crystal, symmetry, case, functional, remark, result
Cd2TeSe, I-42d, "V on Cd's site, in the growth that favours it most", r2SCAN+rVV10 with HSE06 band edges, -, energy of defect formation with the Fermi level at the gap centre 0.99 eV
SnO, -, "Ag migration by the interstitial mechanism, tetragonal, charge +1", r²SCAN, this method missed its lab check, migration barrier in the (0 0 1) plane 0.41 eV